With DFT (r2SCAN), we obtain for BaPtI4 (I4/mcm) a bulk elastic modulus of 24 GPa.

Calculations on NaH3Se2O6 (P21/c) with DFT (r2SCAN) yield a bulk elastic modulus of 22 GPa.